Calculated properties

Q: What does r²SCAN+U give for K3WF7 in Cm?
A: The effective mass m_n* for electrons 6° away from [101̄] is 0.59 m0, the effective mass m_n* for electrons 15° away from [101] is 0.67 m0 and the electron effective mass along [010] is 0.74 m0.

Q: What does r²SCAN+rVV10 give for C₁₇H₁₄ClNO₂ in #2?
A: The electron effective mass m_e* at 6° from a is 1.7 m0 and the electron effective mass along [010] is 7.4 m0.